Computed values

With r2SCAN meta-GGA, we obtain for Y2Co3Al [No. 166] a cell volume V (hexagonal axes, Z = 3) of 283.2 Å³ and a volume per atom of 15.73 Å³. With r²SCAN+rVV10, we obtain for Al5AsO9 [No. 147] a cell volume V of 293.1 Å³ and a number of formula units Z of 2. With r2SCAN meta-GGA, we obtain for KLi2P [R-3m] a cell volume V (hexagonal axes, 12 atoms) of 262.7 Å³. Calculations on MgAgSn2 [No. 123] with DFT-LDA yield a cell volume V of 85.20 Å³ and a number of atoms in the cell of 4. With PET-OMat-S (machine-learned potential), we obtain for In2CN [No. 166] a cell volume V (hexagonal axes, 12 atoms) of 162.8 Å³. With PET-OMAD-S (machine-learned potential), we obtain for K2PbClF6 [No. 225] a cell volume V of 843.7 Å³, a number of atoms in the cell of 40 and a volume per atom of 21.09 Å³. With r2SCAN meta-GGA, we obtain for Na2AcInS4 [No. 74] a cell volume V of 776.6 Å³, a number of formula units Z of 4 and a volume per atom of 24.27 Å³. With r²SCAN+rVV10, we obtain for VO2(OH)·H2O [No. 7] a cell volume V (Z = 2) of 132.8 Å³ and a volume per atom of 8.300 Å³. With r2SCAN meta-GGA, we obtain for NbWTi2O8 [Immm] a cell volume V (24 atoms) of 264.0 Å³. With GGA-PBEsol, we obtain for Cd2LaZn3 [P6/mmm] a cell volume V of 119.4 Å³ and a number of atoms in the cell of 6. With r²SCAN+rVV10, we obtain for Ga2SiSe [No. 122] a cell volume V of 366.2 Å³, a number of formula units Z of 4 and a volume per atom of 22.89 Å³. With GGA-PBEsol, we obtain for Ga2Al4N5P [No. 156] a cell volume V (12 atoms) of 144.5 Å³ and a volume per atom of 12.04 Å³. With HSE06 hybrid DFT, we obtain for Ge2AsP [No. 160] a cell volume V (hexagonal axes) of 304.1 Å³ and a number of formula units Z of 3. With PET-OMAD-S+D3(BJ) (machine-learned potential), we obtain for C9H5N [No. 2] a cell volume V (Z = 2) of 313.8 Å³. Calculations on ZrVGe [I4/mmm] with r2SCAN meta-GGA yield a cell volume V of 205.6 Å³ and a number of atoms in the cell of 12. With r2SCAN meta-GGA, we obtain for ordered La3In0.5Ga0.5 [No. 123] a cell volume V of 251.4 Å³ and a number of atoms in the cell of 8.